First-principles data

r2SCAN gives double perovskite TaHoEu2O6 a mean Bader charge (Eu) of 1.62 e, a mean Bader charge (Ho) of 2.14 e, a mean Bader charge (Ta) of 2.95 e and a mean Bader charge (O) of -1.39 e.

r2SCAN gives K7Au5O2 (Immm) a field gradient Vzz (O) of 10.9 ×10²¹ V/m², a field gradient's asymmetry (O) of 0.03, a quadrupole coupling size (O) of 6.74 MHz and a highest NQR line (O) of 2.02 MHz.

r2SCAN predicts that scandium rhodium arsenide (Sc2RhAs2) (P63/mmc) has a plasma frequency of 3.82 eV, a rms Fermi velocity of 6.49 ×10⁵ m/s, a resistivity times mean free path of 22.4 ×10⁻¹⁶ Ω m², a lowest plasma frequency of 2.33 eV, a highest plasma frequency of 5.74 eV and a resistivity times mean free path along best axis of 10.5 ×10⁻¹⁶ Ω m².

SCAN+rVV10 gives CaAg2Se2 (P-3m1) a hole mass (harmonic mean over directions) of 0.605 m_e.

GAM predicts that magnesium cadmium zinc sulfide (MgCd2ZnS4) (R3m) has a hole mass (harmonic mean over directions) of 0.550 m_e.

r²SCAN+rVV10 gives cesium gold neptunium telluride (CsAuNpTe3) (Cmcm) an energy above hull of 0.0 meV/atom, a cohesive energy of 3.85 eV/atom, a density of 7.51 g/cm³ and a formation energy with spin-orbit coupling of -1.002 eV/atom.

r2SCAN predicts that La6Ag2Zn (P-3m1) has a states at the Fermi level per eV per atom of its element (La 5d) of 1.01, a states at the Fermi level per eV per atom of its element (La 4f) of 0.12, a states at the Fermi level per eV per atom of its element (Ag 4d) of 0.084 and a states at the Fermi level per eV per atom of its element (Zn 3d) of 0.007.

r2SCAN gives the V-Ni-Pd compound VNiPd2 (I4/mmm) a plasma frequency of 3.74 eV, a rms Fermi velocity of 2.94 ×10⁵ m/s, a resistivity times mean free path of 11.4 ×10⁻¹⁶ Ω m², a lowest plasma frequency of 2.90 eV, a highest plasma frequency of 4.10 eV and a resistivity times mean free path along best axis of 9.41 ×10⁻¹⁶ Ω m².